At the r2SCAN with HSE06 band edges level, nitrogen at the sulfur position in orthorhombic holmium copper sulfide HoCuS2 (space group Pnma, no. 62) (growth environment most conducive to this defect, lattice site 4c (0.3, 0.25, 0.26)) (remark: further charges may be stable) shows a formation energy with Fermi level at valence band top (charge -1) of 3.01 eV.

At the r2SCAN with HSE06 band edges level, Sn on In's site in AgBi2InS5 (space group Cmc21) (in the growth that favours it most) shows a formation energy with Fermi level at valence band top (charge +1) of -0.72 eV, a formation energy with Fermi level at valence band top (charge 0) of 0.46 eV and a formation energy with Fermi level at valence band top (charge -1) of 1.44 eV.

At the r2SCAN+rVV10 with HSE06 band edges level, nitrogen at the selenium position in rhombohedral bismuth magnesium selenide Bi2MgSe4 (space group R-3m, no. 166) (growth environment most conducive to this defect, lattice site 6c (0, 0, 0.13)) shows a formation energy with Fermi level at valence band top (charge 0) of 3.19 eV and a formation energy with Fermi level at valence band top (charge -1) of 3.19 eV.

At the r2SCAN with HSE06 band edges level, nitrogen at the phosphorus position in tetragonal mercury phosphide HgP2 (space group P4_32_12, no. 96) (8b site (0.02, 0.02, 0.63), under growth conditions most favorable to the defect) shows a formation energy with Fermi level at valence band top (charge 0) of 1.92 eV.

According to r2SCAN+rVV10 with HSE06 band edges, silicon at the aluminum position in monoclinic gallium aluminum telluride GaAlTe3 (space group Cc, no. 9) (at the defect's most favorable μ limit) has a formation energy with Fermi level at valence band top (charge +1) of 0.10 eV, a formation energy with Fermi level at valence band top (charge 0) of 1.23 eV and a formation energy with Fermi level at valence band top (charge -1) of 2.14 eV.

According to r2SCAN with HSE06 band edges, a gallium vacancy defect in orthorhombic Ga3Al2P3S3 (space group Pmm2, no. 25) (Wyckoff site 1a, (x, y, z) = (0, 0, 0), atomic chemical potentials minimizing the defect formation energy) has a formation energy with Fermi level at valence band top (charge +1) of 2.15 eV, a formation energy with Fermi level at valence band top (charge 0) of 3.53 eV, a formation energy with Fermi level at valence band top (charge -2) of 5.64 eV and a formation energy with Fermi level at valence band top (charge -3) of 7.19 eV.

At the r2SCAN+rVV10 with HSE06 band edges level, an interstitial hydrogen atom in tetragonal ordered Mg0.5Zn0.5SnAs2 (space group I-4, no. 82) (at the defect's most favorable μ limit) (remark: further charges may be stable) shows a formation energy with Fermi level at valence band top (charge +1) of 0.88 eV and a formation energy with Fermi level at valence band top (charge -1) of 2.71 eV.

According to r2SCAN+rVV10 with HSE06 band edges, a nitrogen vacancy defect in h-boron nitride (space group P6_3/mmc, no. 194) (at the defect's most favorable μ limit) has a formation energy with Fermi level at valence band top (charge +1) of 2.06 eV, a formation energy with Fermi level at valence band top (charge 0) of 5.27 eV and a formation energy with Fermi level at valence band top (charge -1) of 9.55 eV.

At the r2SCAN with HSE06 band edges level, magnesium at the sodium position in orthorhombic sodium lanthanum gallium sulfide NaLaGa4S8 (space group Fddd, no. 70) (at the defect's most favorable μ limit) shows a formation energy with Fermi level at valence band top (charge +1) of -1.01 eV and a formation energy with Fermi level at valence band top (charge 0) of 2.12 eV.

According to r2SCAN with HSE06 band edges, cobalt at the magnesium position in trigonal MgGeTeO6 (space group P-31c, no. 163) (chemical potential limit: equilibrium with host decomposition phases) has a formation energy with Fermi level at valence band top (charge -1) of 5.65 eV.

At the r2SCAN+rVV10 with HSE06 band edges level, arsenic at the selenium position in monoclinic indium(II) selenide (at the defect's most favorable μ limit) shows a formation energy with Fermi level at valence band top (charge +3) of 2.05 eV, a formation energy with Fermi level at valence band top (charge +1) of 1.09 eV and a formation energy with Fermi level at valence band top (charge -1) of 1.56 eV.

According to r2SCAN+rVV10 with HSE06 band edges, sulfur on the selenium site in orthorhombic ordered GeSe0.5S0.5 (space group Pmc2_1, no. 26) (at the defect's most favorable μ limit) has a formation energy with Fermi level at valence band top (charge 0) of -0.10 eV.

According to r2SCAN with HSE06 band edges, holmium at the bismuth position in trigonal BiSnSbO6 (space group P312, no. 149) (at the defect's most favorable μ limit) has a formation energy with Fermi level at valence band top (charge 0) of 0.14 eV.

According to r2SCAN with HSE06 band edges, interstitial oxygen in orthorhombic magnesium zinc oxide MgZn2O3 (space group Imm2, no. 44) (at the defect's most favorable μ limit) (remark: further charges may be stable) has a formation energy with Fermi level at valence band top (charge 0) of 3.06 eV, a formation energy with Fermi level at valence band top (charge -1) of 5.79 eV and a formation energy with Fermi level at valence band top (charge -2) of 9.15 eV.

According to r2SCAN with HSE06 band edges, lithium at the mercury position in orthorhombic Cu2HgSiSe2S2 (space group Fmm2, no. 42) (at the defect's most favorable μ limit) has a formation energy with Fermi level at valence band top (charge 0) of 0.68 eV and a formation energy with Fermi level at valence band top (charge -1) of 0.72 eV.

According to r2SCAN+rVV10 with HSE06 band edges, an interstitial hydrogen atom in rhombohedral ordered Mg0.5Zn0.5Te0.5Se0.5 (space group R3m, no. 160) (at the defect's most favorable μ limit) has a formation energy with Fermi level at valence band top (charge +1) of 1.15 eV and a formation energy with Fermi level at valence band top (charge -1) of 2.99 eV.

According to r2SCAN with HSE06 band edges, Li on Cd's site in Cu2CdGeSe3S (space group Cm) (in the growth that favours it most) has a formation energy with Fermi level at valence band top (charge 0) of 0.65 eV and a formation energy with Fermi level at valence band top (charge -1) of 0.69 eV.

According to r2SCAN with HSE06 band edges, copper on the niobium site in sulvanite copper niobium sulfide (space group P-43m, no. 215) (at the defect's most favorable μ limit) has a formation energy with Fermi level at valence band top (charge -1) of 2.63 eV, a formation energy with Fermi level at valence band top (charge -2) of 4.85 eV and a formation energy with Fermi level at valence band top (charge -3) of 7.86 eV.

At the r2SCAN with HSE06 band edges level, barium at the rubidium position in orthorhombic rubidium molybdenyl iodate (space group Pna2_1, no. 33) (chemical potential limit: equilibrium with host decomposition phases) (remark: further charges may be stable) shows a formation energy with Fermi level at valence band top (charge +1) of -1.22 eV and a formation energy with Fermi level at valence band top (charge 0) of 1.68 eV.

At the r2SCAN with HSE06 band edges level, interstitial H in Mg2GeO4 (space group Pnma) (in the growth that favours it most) shows a formation energy with Fermi level at valence band top (charge +1) of -2.00 eV and a formation energy with Fermi level at valence band top (charge -1) of 6.60 eV.

According to r2SCAN with HSE06 band edges, fluorine at the tellurium position in monoclinic ordered ZnTe0.5S0.5 (space group Cm, no. 8) (Wyckoff site 2a, (x, y, z) = (0.43, 0, 0.79), atomic chemical potentials minimizing the defect formation energy) has a formation energy with Fermi level at valence band top (charge +1) of 0.14 eV, a formation energy with Fermi level at valence band top (charge 0) of 2.05 eV and a formation energy with Fermi level at valence band top (charge -1) of 2.90 eV.

At the r2SCAN with HSE06 band edges level, S on Ga's site in chalcopyrite CuGaS2 (space group I-42d) (in the growth that favours it most) shows a formation energy with Fermi level at valence band top (charge -1) of 3.20 eV and a formation energy with Fermi level at valence band top (charge -3) of 6.88 eV.

According to r2SCAN with HSE06 band edges, an oxygen vacancy defect in orthorhombic calcium pyroselenite (space group Pbca, no. 61) (growth environment most conducive to this defect, lattice site 8c (0.24, 0.13, 0.77)) (remark: further charges may be stable) has a formation energy with Fermi level at valence band top (charge +2) of -1.68 eV, a formation energy with Fermi level at valence band top (charge +1) of -0.43 eV and a formation energy with Fermi level at valence band top (charge 0) of 1.08 eV.

At the r2SCAN+rVV10 with HSE06 band edges level, gadolinium at the copper position in tetragonal copper niobium vanadium telluride Cu6NbVTe8 (space group P-42m, no. 111) (Wyckoff position 2g (0, 0, 0.25), chemical potential limit giving the lowest defect formation energy) (remark: further charges may be stable) shows a formation energy with Fermi level at valence band top (charge +1) of 1.73 eV.

At the r2SCAN+rVV10 with HSE06 band edges level, magnesium on the cadmium site in cubic ordered Mg0.125Cd0.875Te (space group F-43m, no. 216) (Wyckoff position 24g (0.0, 0.25, 0.25), chemical potential limit giving the lowest defect formation energy) shows a formation energy with Fermi level at valence band top (charge 0) of 0.00 eV.

According to r2SCAN with HSE06 band edges, an oxygen vacancy defect in cubic thulium dititanate (space group Fd-3m, no. 227) (48f site at (0.42, 0.12, 0.12), most favorable growth conditions for the defect) (remark: further charges may be stable) has a formation energy with Fermi level at valence band top (charge +2) of -5.44 eV, a formation energy with Fermi level at valence band top (charge +1) of -1.76 eV and a formation energy with Fermi level at valence band top (charge 0) of 1.69 eV.

At the r2SCAN with HSE06 band edges level, interstitial H in LaSeF (space group P63/mmc) (in the growth that favours it most) shows a formation energy with Fermi level at valence band top (charge +1) of 0.29 eV and a formation energy with Fermi level at valence band top (charge -1) of 4.24 eV.

At the r2SCAN with HSE06 band edges level, a tellurium vacancy defect in monoclinic AgTeO3 (space group P2_1/m, no. 11) (position 2e, fractional coordinates 0.52, 0.25, 0.68, with the crystal's decomposition phases as atomic reservoirs) shows a formation energy with Fermi level at valence band top (charge -3) of 7.63 eV and a formation energy with Fermi level at valence band top (charge -4) of 10.26 eV.

At the r2SCAN with HSE06 band edges level, interstitial O in AgMoO2(PO4) (space group P21/c) (in the growth that favours it most) shows a formation energy with Fermi level at valence band top (charge 0) of 2.05 eV and a formation energy with Fermi level at valence band top (charge -2) of 6.34 eV.

According to r2SCAN with HSE06 band edges, chlorine at the oxygen position in trigonal strontium calcium oxide SrCa2O3 (space group P-3m1, no. 164) (1b site (0, 0, 0.5), under growth conditions most favorable to the defect) has a formation energy with Fermi level at valence band top (charge +1) of -2.22 eV and a formation energy with Fermi level at valence band top (charge 0) of 2.75 eV.

According to r2SCAN+rVV10 with HSE06 band edges, aluminum at the arsenic position in monoclinic arsenic(III) selenide (space group C2/m, no. 12) (most favourable growth environment for this defect, position 4i, (x, y, z) = (0.3, 0, 0.86)) (remark: further charges may be stable) has a formation energy with Fermi level at valence band top (charge 0) of -0.03 eV.

According to r2SCAN with HSE06 band edges, an indium vacancy defect in monoclinic ordered In0.125Ga0.875N (space group Cm, no. 8) (chemical potential limit: equilibrium with host decomposition phases) has a formation energy with Fermi level at valence band top (charge +3) of 3.60 eV, a formation energy with Fermi level at valence band top (charge +2) of 4.43 eV, a formation energy with Fermi level at valence band top (charge 0) of 5.61 eV, a formation energy with Fermi level at valence band top (charge -1) of 7.18 eV, a formation energy with Fermi level at valence band top (charge -2) of 9.25 eV and a formation energy with Fermi level at valence band top (charge -3) of 11.77 eV.